DFT results

Calculations on BiIn2Te (P4/mmm) (temperature: 300) with self-consistent phonons (a learned potential corrected by r2SCAN, on DFT's structure as the potential relaxed it when warm) yield a lowest static phonon frequency in the supercell at 300 K (SCPH, r2SCAN-corrected potential) of 20 cm-1, a lowest static phonon frequency among unit-cell-doubling modes at 300 K from SCPH using an r²SCAN-corrected interatomic potential of 20 cm-1, a lowest static optical phonon frequency at Γ (SCPH, r²SCAN-corrected potential, 300 K) of 22 cm-1, a σ^A (300 K, SCPH, r²SCAN-corrected MLIP, incl. zero-point motion) of 0.38, a SCPH atomic volume at 300 K using an r2SCAN-corrected potential of 31.02 Å³/atom and a SCPH lattice vibrational free energy at 300 K (r2SCAN-corrected machine-learned force field) of -85.6 meV/atom.